Simulation summary

fluorite-type nickel disilicide by DFT (LDA) → conventional cell volume (Z = 4) 154.2 Å³
PdPtSi (space group #189) by DFT-PBEsol → conventional cell volume 127.7 Å³, number of formula units Z 3
tricopper arsenide (Cu₃As) (space group #223) by DFT-r2SCAN → conventional cell volume (8 atoms) 103.8 Å³
La2ScGaO6 (space group P4/mmm) by DFT-PBE → conventional cell volume (10 atoms) 127.9 Å³, volume per atom 12.79 Å³
In₅AuLa (space group #123) by SevenNet-0 (machine-learned potential) → conventional cell volume (7 atoms) 183.0 Å³
GaAuTe₂ (space group #122) by DFT-r2SCAN → conventional cell volume (Z = 4) 480.5 Å³, volume per atom 30.03 Å³
ZnBe2Se3 (space group Cc) by r²SCAN+rVV10 → conventional cell volume (Z = 4) 448.8 Å³
Sn₃Na₄S₈ (space group #15) by r²SCAN+rVV10 → conventional cell volume (60 atoms) 1435 Å³